{"compound": "PdCu5P", "space_group": "P4/mmm", "method": "revTPSS", "unit cell volume (Z = 1) [Å³]": 88.19}
{"compound": "Hf2Zr3TiN6", "space_group": "C2/m", "method": "r²SCAN", "unit cell volume (Z = 2) [Å³]": 276.5}
{"compound": "LaNi2Ge2", "space_group": "I4/mmm", "method": "PET-OMAD-S (machine-learned potential)", "unit cell volume (Z = 2) [Å³]": 168.9}
{"compound": "Sr5Si2N6", "space_group": "C2/c", "method": "r²SCAN", "unit cell volume [Å³]": 862.7, "number of formula units Z": 4}
{"compound": "chalcopyrite-type ZnSiP2", "method": "revTPSS", "unit cell volume (Z = 4) [Å³]": 302.7}
{"compound": "LiAlC", "space_group": "F-43m", "method": "PBEsol", "unit cell volume (12 atoms) [Å³]": 116.9}
{"compound": "ScNi6AsP3", "space_group": "P-6m2", "method": "MACE-MPA-0 (machine-learned potential)", "unit cell volume [Å³]": 136.8, "number of formula units Z": 1}
{"compound": "Ti2InSnC", "space_group": "P3m1", "method": "r²SCAN", "unit cell volume [Å³]": 85.45, "number of atoms in the cell": 5, "volume per atom [Å³]": 17.09}
{"compound": "Ti3NbAl2", "space_group": "P-3m1", "method": "PBEsol", "unit cell volume [Å³]": 97.19, "number of atoms in the cell": 6}
{"compound": "In8P5As2Sb", "space_group": "R3m", "method": "vdW-DF-C09", "unit cell volume (hexagonal axes) [Å³]": 1330, "number of atoms in the cell": 48}
{"compound": "Lu(SH)S", "space_group": "Cmc2_1", "method": "r2SCAN+rVV10", "unit cell volume (16 atoms) [Å³]": 345.9, "volume per atom [Å³]": 21.62}
{"compound": "Sc2CuO4", "space_group": "P4/ncc", "method": "HSE06", "remark": "not the ground state", "unit cell volume (28 atoms) [Å³]": 313.6, "volume per atom [Å³]": 11.20}
{"compound": "ZrTaC2", "space_group": "P6_3/mmc", "method": "r²SCAN", "unit cell volume (8 atoms) [Å³]": 95.84}
{"compound": "CsHgSnS3", "space_group": "C2/m", "method": "r2SCAN+rVV10", "unit cell volume (Z = 4) [Å³]": 737.8}
{"compound": "LiMnAs", "space_group": "P4/nmm", "method": "SevenNet-l3i5 (machine-learned potential)", "unit cell volume [Å³]": 88.29, "number of formula units Z": 2, "volume per atom [Å³]": 14.72}
{"compound": "Ca2PtO4", "space_group": "Pbam", "method": "HSE06", "unit cell volume [Å³]": 175.0, "number of atoms in the cell": 14}
{"compound": "Cd2HgZnS4", "space_group": "Pmm2", "method": "PBEsol", "unit cell volume [Å³]": 186.7, "number of atoms in the cell": 8}
{"compound": "CsFe2As2", "space_group": "I4/mmm", "method": "LDA", "unit cell volume [Å³]": 201.1, "number of formula units Z": 2}
{"compound": "tetragonal Mg2TiO4", "method": "r²SCAN", "unit cell volume [Å³]": 299.0, "number of formula units Z": 4}
{"compound": "Sm3TbO6", "space_group": "R-3", "method": "r²SCAN", "unit cell volume (hexagonal axes) [Å³]": 964.8, "number of formula units Z": 6, "volume per atom [Å³]": 16.08}
{"compound": "MoCu2", "space_group": "P6/mmm", "method": "PBEsol", "unit cell volume (3 atoms) [Å³]": 37.78}
{"compound": "Fe2Pt2PdNi3", "space_group": "Pmm2", "method": "PBEsol", "unit cell volume (8 atoms) [Å³]": 100.1, "volume per atom [Å³]": 12.51}
{"compound": "CaPbHf2O6", "space_group": "P4/mmm", "method": "r²SCAN", "unit cell volume [Å³]": 138.4, "number of atoms in the cell": 10}
{"compound": "Cs2PbZn2S4", "space_group": "C2/m", "method": "MACE-MPA-0+D3(BJ) (machine-learned potential)", "unit cell volume [Å³]": 495.1, "number of atoms in the cell": 18}
{"compound": "Nb2As", "space_group": "I4/mmm", "method": "HSE06", "unit cell volume (Z = 4) [Å³]": 203.6}
{"compound": "NiO", "space_group": "R-3m", "method": "PET-OMat-S (machine-learned potential)", "unit cell volume (hexagonal axes, Z = 3) [Å³]": 56.59}
{"compound": "InPS4", "space_group": "I-4", "method": "r²SCAN", "unit cell volume (Z = 2) [Å³]": 299.4}
{"compound": "GaVAs2I2", "space_group": "Cm", "method": "PBE+D3(BJ)", "unit cell volume (12 atoms) [Å³]": 306.6}
{"compound": "SrPbSn2O6", "space_group": "I-42m", "method": "PBE+D3", "unit cell volume [Å³]": 280.3, "number of atoms in the cell": 20}
{"compound": "CaZrAg2Pb2", "space_group": "P-62m", "method": "PBE", "unit cell volume [Å³]": 438.1, "number of atoms in the cell": 18, "volume per atom [Å³]": 24.34}
{"compound": "AgBiHg4S3", "space_group": "P-43m", "method": "r2SCAN+rVV10", "unit cell volume (Z = 1) [Å³]": 248.0}
{"compound": "CaTiF6", "space_group": "Fm-3m", "method": "r²SCAN", "unit cell volume (32 atoms) [Å³]": 563.1}